Calculations on a neutral missing Sc atom in Pd₅ScS [P4/mmm, no. 123] (28-atom cell, from the pure elements) with r²SCAN yield a formation enthalpy of 4.51 eV.

With HSE06, we obtain for a neutral missing F atom (next to 1 Cu and 1 Ni) in NiCuTl₂F₆ [P4/mmm, no. 123] (30-atom cell, from the pure elements) (remark: not the ground state; doubtful: it includes the strain energy of another functional's geometry) a formation enthalpy of 3.49 eV.

With r²SCAN, we obtain for a neutral native Cs interstitial in Mo₂FeCsO₈ [P3̄, no. 147] (36-atom cell, from the pure elements) (remark: not the ground state) a formation enthalpy of -1.48 eV.

Calculations on a neutral Pd vacancy in Mg6Ir2Pd [P-3m1] (Pd-rich) with r²SCAN yield a formation enthalpy of 0.96 eV.

With vdW-DF3-opt2, we obtain for a neutral missing Bi atom in BiZnPd₆ [P4/mmm, no. 123] (32-atom cell, from the pure elements) (remark: doubtful: it includes the strain energy of another functional's geometry) a formation enthalpy of 2.87 eV.

Calculations on a neutral V vacancy (site 1 of 2) in V4AuCuC2 [P-6m2] (32-atom cell, from the pure elements) with r²SCAN yield a formation enthalpy of 3.45 eV.

With PET-MAD-S 1.6 (machine-learned potential), we obtain for a neutral As-on-Zn antisite in ZnAs2 [I4122] (24-atom cell, Zn-rich) a formation enthalpy of 2.09 eV.

With rMS-RPBEl, we obtain for a neutral Ga vacancy (site 4 of 7) in Ga7N2P2As3 [P1] (28-atom cell, from the pure elements) (remark: doubtful: it includes the strain energy of another functional's geometry) a formation enthalpy of 2.64 eV.

With PBEsol, we obtain for a neutral Fe vacancy (14-fold site) in TiTa2Fe3 [P4/mmm] (24-atom cell, from the pure elements) a formation enthalpy of 1.69 eV.

With PBEsol, we obtain for a neutral Al vacancy (site 2 of 2) in Fe2GaAl [Pm-3m] (32-atom cell, from the pure elements) a formation enthalpy of 2.54 eV.

With rev-vdW-DF2, we obtain for a neutral missing Cd atom in Sn₃CdMg₂O₆ [Cm, no. 8] (48-atom cell, from the pure elements) (remark: doubtful: it includes the strain energy of another functional's geometry) a formation enthalpy of 4.19 eV.

Calculations on a neutral missing Si atom in WV₆Si [Pm3̄, no. 200] (32-atom cell, from the pure elements) with TM (remark: doubtful: it includes the strain energy of another functional's geometry) yield a formation enthalpy of 5.71 eV.

With r²SCAN, we obtain for a neutral missing S atom in AlAg₂BS₄ [I4̄, no. 82] (S-rich) a formation enthalpy of 2.64 eV.

Calculations on the neutral H interstitial in GaFeMnCr [F4̄3m, no. 216] (32-atom cell, from the pure elements) with HSE06 (remark: doubtful: it includes the strain energy of another functional's geometry) yield a formation enthalpy of 1.02 eV.

Calculations on a neutral missing Mg atom in MgCaGeO₄ [Pnma, no. 62] (Mg-rich) with r²SCAN yield a formation enthalpy of 9.85 eV.

Calculations on a neutral missing O atom in V₅Zn₆Li₆SbO₂₄ [P1, no. 1] (O-rich) with r²SCAN yield a formation enthalpy of 2.18 eV.